Simulation summary

* zinc-blende InP (F-43m), C on P's site next to Mg on In's site: HSE06 (remark: the host may rearrange around C_P–Mg_In(+2)) transition level (2+/−) above E_v 0.06 eV, transition level (2+/−) below E_c 1.29 eV
* KCeVO5 (C2/c): r2SCAN number of 3d electrons per vanadium atom in filled states 2.9, centre of gravity of the occupied V 3d states with respect to the top of the valence band -3.07 eV, number of 2p electrons per oxygen atom in filled states 4.7, centre of gravity of the occupied O 2p states with respect to the top of the valence band -1.89 eV
* BaFe2S3 (Pm): HSE06 calculated lowest direct bandgap 2.15 eV
* MgZrZn10 (Pmmm): r2SCAN electric field gradient V_zz at Mg 1.10 ×10²¹ V/m², EFG asymmetry parameter η at the Mg site 0.21, magnitude of C_Q(Mg) 5.32 MHz, highest nuclear quadrupole resonance frequency of magnesium 1.58 MHz, electric field gradient V_zz at Zr 3.19 ×10²¹ V/m², EFG asymmetry parameter η at the Zr site 0.35
* TiNiCuSi2 (I-4m2): HSE06 lowest optical phonon frequency at Γ (imaginary shown as negative) 155.2 cm^-1
* La2MgNiO6 (R-3), Al incorporated on the Mg sublattice (Al_Mg), in the growth environment that most promotes this defect: r2SCAN with HSE06 band edges (remark: further charges may be stable) ΔE_f(q = +1) with the Fermi energy at the VBM -1.14 eV, ΔE_f(q = 0) with the Fermi energy at the VBM 0.94 eV
* Ti2NbPd (Fm-3m), (210) surface: r2SCAN surface energy γ 2.20 J m⁻²
* bismuth telluride (C2/m): HSE06+SOC smallest principal electron effective mass 0.084 mₑ, largest principal electron effective mass 0.33 mₑ, DOS effective mass m_d* of the conduction band 0.35 mₑ, effective DOS N_c (T = 300 K) 5.1e+18 cm⁻³, hole eff. mass 0.21 mₑ, smallest eigenvalue of the hole effective mass tensor 0.14 mₑ; vs experimental value: Bi2Te3 (R-3m): hole mass 0.21 m_e (300 K); Bi2Te3 (tetradymite, R-3m): electron mass 0.58 m_e (density-of-states)
* WNi8Ir2 (P-1): r2SCAN worst-axis ρ_0λ 19.7 ×10⁻¹⁶ Ω m², transport spin polarisation -2 %
* CuGe2P3 (Imm2): r2SCAN (remark: without LO-TO splitting) ω_max(Γ) 404 cm^-1
* CaMg4Sn3 (P4/mmm): r2SCAN number of 5s electrons per tin atom in filled states 1.6, E_F-referenced center of mass of the occupied Sn 5s partial DOS -7.98 eV, number of 5p electrons per tin atom in filled states 4.3, E_F-referenced center of mass of the occupied Sn 5p partial DOS -2.62 eV
* Ba2CdAs2 (Cmc2_1), hole transport: r2SCAN+SOC (remark: The undoped crystal's own electrons and holes change the coefficient by 10 μV/K or more up to 10¹⁸ per cm³ at 900 K, and the second set's often at heavier doping and lower temperature too. Those values hang on the gap, and on giving electrons and holes the same relaxation time. r2SCAN usually makes a gap too narrow. HSE06 gives these bands a gap of 1.03 eV) peak thermoelectric power factor per relaxation time at room temperature for a thermopower magnitude of 100 μV/K or more 3.5 ×10¹⁰ W/(m K² s)
* Ba6IrAg2 (P2_1/c), recoil-free γ-ray resonance absorption by iridium-193: r2SCAN chemical isomer shift of Ir relative to iridium metal 3.36 mm/s
* germanium, Se on a lattice site (Se_Ge): r2SCAN with HSE06 band edges (remark: further charges may be stable) number of unpaired spins in charge state +2 0.00, number of unpaired spins in charge state +1 1, number of unpaired spins in charge state 0 0.00
* ordered W2.5Mo0.5Al (P-4m2): r2SCAN (remark: metallic, and in good metals electrons carry most of the heat) electronic thermal conductivity κ_e at room temperature estimated using the Wiedemann-Franz law 32 W/(m K), bulk/shear modulus ratio 1.75, speed of sound (longitudinal) 5.65 km/s, sound velocity v_T (shear mode) 3.22 km/s, average sound velocity 3.58 km/s, Debye temperature 429 K, κ_min 1.1 W/(m K)
* CsCeCuS3 (Cmcm): r2SCAN+rVV10 mean atomic volume 26.3 Å^3/atom
* InSn2Bi (R3m): r2SCAN+rVV10 ε′(633 nm) -22, ε_2 at 633 nm 21
* LaY2RhAl3Si2 (Amm2): r2SCAN mean atoms-in-molecules (AIM) charge on La 1.30 e, mean atoms-in-molecules (AIM) charge on Y 1.60 e, mean atoms-in-molecules (AIM) charge on Rh -3.10 e, mean atoms-in-molecules (AIM) charge on Al 0.98 e, mean atoms-in-molecules (AIM) charge on Si -2.17 e
* CsNbCl6 (R-3), at 8 GPa: LDA calculated lowest direct band-gap energy E_dir 2.017 eV
* Ti5Si (Cmmm): r2SCAN number of 3d electrons per titanium atom in filled states 3.0, E_F-referenced center of mass of the occupied Ti 3d partial DOS -1.32 eV, number of 3p electrons per silicon atom in filled states 3.3, E_F-referenced center of mass of the occupied Si 3p partial DOS -3.27 eV
* NdPaC2 (I41/amd): HSE06 (remark: 4f moments left out) magnetic moment 0.00 μB per atom
* Ba3Nb2O2(PO4)4 (P-1), electron transport: r2SCAN+SOC (remark: The electrons are so heavy that they may hop rather than move in bands, which the calculation assumes) Seebeck coefficient at room temperature and a carrier concentration of 1e+18 cm⁻³ -757 μV/K, Seebeck coefficient at room temperature and a carrier concentration of 1e+19 cm⁻³ -558 μV/K, Seebeck coefficient at room temperature and a carrier concentration of 1e+20 cm⁻³ -359 μV/K, Seebeck coefficient at room temperature and a carrier concentration of 1e+21 cm⁻³ -153 μV/K
* W3Be4C5 (P-6m2): r2SCAN mean atomic volume 8.4 Å^3/atom
* RbNpS3 (Pm-3m): r2SCAN+rVV10 mean atoms-in-molecules (AIM) charge on Rb 0.85 e, mean atoms-in-molecules (AIM) charge on Np 2.02 e, mean atoms-in-molecules (AIM) charge on S -0.95 e